[DFT (r2SCAN)] Y₂Si₃O₃N₄ melilite (remark: signs depend on the cell's orientation): ionic Pockels coefficient r41 = 0.23 pm/V, ionic Pockels coefficient r63 = 0.19 pm/V